| formula | space group | system | functional | calculated band gap in the photodiode [eV] |
|---|---|---|---|---|
| MgGa2Te4 | Pc | wavelength: 430, thickness: 400, diameter: 20, bias: 0.8, gap: HSE06, bands: semilocal | HSE06, with r2SCAN's spin-orbit correction | 1.83 |